Computed values

Be2 Cu1 Ga1 Te4 [I-42m, tetragonal] / r²SCAN+rVV10 shifted to the HSE06 gap / computed absorption threshold measured from the band-gap energy 0.75 eV / photon energy at which the direct absorption coefficient reaches 10 μm⁻¹ 2.69 eV / direct optical absorption coefficient α at λ = 589 nm 0.00 per μm / ideal solar cell efficiency for a 0.5 μm thick absorber with direct absorption only 9.2 %
H5 Ho1 Ni1 Sr1 [P2_1/m, monoclinic], gap: HSE06, wavelength: 193, period: 100, width: 30, height: 120 / r²SCAN with the gap of HSE06, with independent particles / index of refraction of the film at 193 nm 2.21 / film extinction coefficient at 193 nm 1.23